Calculated properties

r2SCAN gives LaCeAg2O2Te2 in P4mm a formation energy per atom of -2.08 eV per atom.
PET-OMAD-S+D3(BJ) (machine-learned potential) predicts that Be2SSe in I-42d, No. 122 has a formation energy per atom of -0.97 eV per atom.
r²SCAN+rVV10 gives SrTeO4 in Pbcn a formation energy per atom of -2.04 eV per atom.
r²SCAN+U gives Li4Fe3V3W2O16 in P1, No. 1 a formation energy per atom of -2.19 eV per atom.
r2SCAN predicts that CsKNpO4 in I4mm, No. 107 has a formation energy per atom of -2.70 eV per atom.
PBEsol predicts that Pt6Zn2N in Fm-3m, No. 225 has a formation energy per atom of 0.03 eV per atom.
r2SCAN predicts that Mn6NiRh5 in Immm, No. 71 has a formation energy per atom of -0.41 eV per atom.
r2SCAN gives BaSn4(PO4)6 in R-3, No. 148 a formation energy per atom of -2.34 eV per atom.
r2SCAN gives K3NaPb2O6 in C2/m, No. 12 a formation energy per atom of -1.44 eV per atom.
r2SCAN predicts that ThCu2Ge2 in I4/mmm, No. 139 has a formation energy per atom of -0.52 eV per atom.
r2SCAN gives Zr6MoRh in I4/mmm, No. 139 a formation energy per atom of -0.20 eV per atom.
HSEsol predicts that Cd15Zn16AlPTe31 in P1 has a formation energy per atom of -0.55 eV per atom.